Computed values

We ran r2SCAN + spin-orbit coupling on Mg4MnO5 (C2/m) and found that its magnetocrystalline anisotropy constant is 0.037 MJ/m³ and its MCA energy is 0.022 meV per magnetic atom.
When triclinic CuMn₂Ti₃(PO₄)₆ (P1, #1) is calculated with r2SCAN+U, the average Bader charge of Cu is 1.40 e, the average Bader charge of Mn is 1.64 e, the average Bader charge of Ti is 2.49 e, the average Bader charge of P is 3.90 e and the average Bader charge of O is -1.48 e.
When tetragonal Mn₂NiIn₃ (P4/mmm, #123) is calculated with r2SCAN, the a-axis length is 3.053 Å, the unit-cell edge length c is 11.12 Å, the mass density is 8.221 g cm⁻³ and the average nearest-neighbor distance ⟨dNN⟩ is 2.809 Å.
When AgAl3As2Se2 (P-4m2) (temperature: 300, grain: 20, mass of: Ag, mass: 63.5) is calculated with Boltzmann equation in the hybrid HSE06, with Ag's mass set to 63.5, the orientationally averaged lattice thermal conductivity κ_lat with boundary scattering in 20 nm grains and a modified mass for one element (HSE06-BTE, T = 300 K) is 1.77 W/m·K.
When rhombohedral Ti₈C₄N (R3̄m, #166) is calculated with r2SCAN, the CIE L* is 72, the a* is 3, the b* value is 3 and the CIELAB chroma C* is 4.
We ran HSE06 on Ti vacancy in Ba2TiSnO6 (Fm-3m) and found that its (+/0) thermodynamic transition level above the valence band edge is 1.17 eV, its donor ionization energy (+/0) is 3.31 eV, its (0/4-) thermodynamic transition level above the valence band edge is 1.47 eV and its (0/4-) thermodynamic transition level below the conduction band edge is 3.01 eV.
When Ta12O29(AsO4) (C2) is calculated with r2SCAN, the Vzz(As) is 5.05 ×10²¹ V/m², the asymmetry parameter of the electric field gradient at As is 0.21, the absolute value of the nuclear quadrupole coupling constant of arsenic is 38.0 MHz and the highest zero-field quadrupole resonance frequency of the As nuclei is 19.1 MHz.
When trigonal AgMoTeO₆ (P3̄1c, #163) is calculated with r2SCAN, the Mo spin moment magnitude (with SOC) is 0.42 Bohr magnetons.
When LiAlSi₄O₁₀ petalite is calculated with r2SCAN, the effective mass of holes at 2° to the a-axis is 2.9 mₑ, the effective hole mass along a direction tilted 2° from the normal to the a–b plane is 12 mₑ and the mh* along b is 16 mₑ.
We ran PBEsol on Mo and found that its mean density of states in a window of roughly ±0.2 eV centred on EF is 0.617 states/eV per atom and its Fermi-surface average of vF is 8.045 10⁵ m/s.
We ran HSE06 on PbHfS3 (R-3) and found that its calculated energy gap is 1.84 eV.
When monoclinic Li₂BaSiSTeSe₂ (Cm, #8) is calculated with LDA, the enthalpy of formation is -1.22 eV atom⁻¹.
When a neutral missing O atom in 6H-perovskite Ba₃NiIr₂O₉ (Wyckoff site 12k, x = 0.17, y = 0.34, z = 0.58, oxygen-rich growth) is calculated with r2SCAN+U, the formation energy without structural relaxation is 3.64 eV and the change in total magnetic moment is -2 Bohr magnetons.
We ran HSE06 + spin-orbit coupling on trigonal CaMg₂Bi₂ (P3̄m1, #164) and found that its undoped a-axis Seebeck coefficient at 300 K is -462 μV K⁻¹, its undoped a-axis Seebeck coefficient at 600 K is -272 μV K⁻¹, its undoped a-axis Seebeck coefficient at 900 K is -204 μV K⁻¹, its undoped c-axis Seebeck coefficient at 300 K is 685 μV K⁻¹, its undoped c-axis Seebeck coefficient at 600 K is 355 μV K⁻¹ and its undoped c-axis Seebeck coefficient at 900 K is 245 μV K⁻¹.
We ran r2SCAN on orthorhombic Cu₂SiSeS₂ (Imm2, #44) (remark: without LO-TO splitting) and found that its top zone-centre optical mode is 542 1/cm.
We ran WC on Ga substituting for Sn in D019 Ti3Sn (P63/mmc) (1 in 6) (remark: doubtful: it includes the strain energy of another functional's geometry) and found that its substitution energy is 0.10 eV.
When hexagonal LaNiAs (P6̄m2, #187) is calculated with r2SCAN, the enthalpy of formation is -1.17 eV atom⁻¹.
We ran r2SCAN on monoclinic CaNi₂Sn₂ (C2/m, #12) and found that its C44 is 32.7 GPa, its C55 is 31.9 GPa, its C66 is 18.9 GPa, its C15 is -7.0 GPa, its C25 is 3.3 GPa and its C35 is -8.9 GPa.
When cubic NaAgTe (F4̄3m, #216) is calculated with SCAN0, the calculated energy gap is 2.21 eV.
When interstitial H in cubic La2O3 (Ia-3) (in the growth that favours it most) is calculated with r2SCAN with HSE06 band edges (remark: further charges may be stable), the energy of formation for net charge +1 with the electron chemical potential at the VBM is -1.91 eV and the energy of formation for net charge -1 with the electron chemical potential at the VBM is 4.01 eV.
When tetragonal Cs₂TlVSe₄ (I4̄2m, #121) (uniaxial strain ∥ [110]: -2.25%, transverse dimensions constant) is calculated with GLLB-SC, the calculated minimum direct band gap is 2.773 eV.
When HfTa2ON4 (Cmcm) is calculated with r2SCAN, the total magnetic moment per atom is 0.00 μ_B/atom.
We ran r2SCAN on cubic Ag (Im3̄m, #229) and found that its mean Ag Bader volume is 17.4 Å3.
When tetragonal Au₂InGaTe₄ (I4̄, #82) is calculated with r2SCAN+rVV10, the DOS at EF with SOC is 0.00 per eV per atom.
When rhombohedral SnGe₃S₂Se₂ (R3m, #160) (biaxial ε∥ = -1%, (0001) plane) is calculated with HSE06 (remark: doubtful: it relaxed to a cell whose proportions differ from the given one's by over 8%), the mean atomic volume is 23.4 Å3/atom.
When orthorhombic Ca₂In₃Ge₂ (Cmmm, #65) is calculated with r2SCAN, the calculated energy gap is 0.00 eV.
When monoclinic CaSb₂ (C2/m, #12) is calculated with r2SCAN+rVV10, the mass density is 5.11 g cm⁻³, the signed distance to the hull of all other phases (positive above) is 102 meV atom⁻¹, the E_coh is 3.23 eV atom⁻¹ and the N(EF) is 0.32 per eV per atom.
We ran r2SCAN on cubic Co₅GaS₈ (F4̄3m, #216) and found that its distance between the nearest cobalt and sulfur atoms is 2.24 Å and its distance between the nearest gallium and sulfur atoms is 2.29 Å.
When Te-In-Ag glass (18 at.% In and 14 at.% Ag, balance Te) is calculated with r2SCAN+rVV10 (remark: a learned potential made the glass; this method failed its lab check; its conductivities tend to be low), the Allen-Feldman thermal conductivity at 300 K is 0.146 W/m·K and the thermal diffusivity D at T = 300 K is 0.117 mm²/s.
When orthorhombic Ba₇In₃O₂ (Cmmm, #65) is calculated with r2SCAN, the bulk modulus B is 32.7 GPa.
We ran HSE06+D3(BJ) on trigonal ZrSn₂S₅Se (P3m1, #156) (biaxial ε∥ = -0.8%, (0001) plane) and found that its lowest optical-branch frequency at the BZ center (negative for an imaginary mode) is 26.47 1/cm.
When rhombohedral Ca₂LaNbO₆ (R3, #146) is calculated with r2SCAN, the incompressibility is 122 GPa.